According to r²SCAN, CmIn (space group P4/mmm, no. 123) has a color coordinate L* of 79, an a* coordinate in CIELAB color space of 0.00, a color parameter b* of 3 and a CIELAB chroma of 3.
According to r2SCAN with HSE06 band edges, Ir3Hf on amorphous Al2O3 (remark: a learned potential made the glass; doubtful) has a barrier height Φ<sub>Bp</sub> of 3.76 eV.
According to PET-OMat-S (machine-learned potential), BaSrSb (space group P4/nmm) has a lowest ω<sub>opt</sub>(Γ) (< 0 if imaginary) of 50.20 cm⁻¹.
According to PBEsol, YLaAl<sub>4</sub> (space group F-43m, no. 216) (remark: without LO-TO splitting) has a top zone-centre optical mode of 362 cm⁻¹.
At the r²SCAN level, Rb<sub>3</sub>PrPm<sub>2</sub>O<sub>6</sub> (space group C2/m, no. 12) shows an effective mass m<sub>n</sub>* for electrons 13° away from the c axis of 0.63 m_e and an electron effective mass perpendicular to that direction of 0.62 m_e.
At the r²SCAN level, BaYPd<sub>8</sub>B<sub>2</sub> (space group P6/mmm, no. 191) shows an intraband plasma frequency of 3.46 eV, a √⟨v_F²⟩ of 5.44 ×10⁵ m/s, a product of electrical resistivity ρ and carrier mean free path λ of 24.1 ×10⁻¹⁶ Ω m², a lowest Drude plasma frequency of 2.75 eV, a Drude plasma energy (maximum over directions) of 4.57 eV and a ρλ product along the best axis of 15.2 ×10⁻¹⁶ Ω m².
At the PBEsol level, Co<sub>8</sub>Ga (space group I4/mmm, no. 139) shows a net spin moment of 1.29 μB per atom.
At the r2SCAN+rVV10 level, AgGaP<sub>2</sub>Se<sub>6</sub> (space group P-31c, no. 163) shows an average electron effective mass of 0.24 m_e.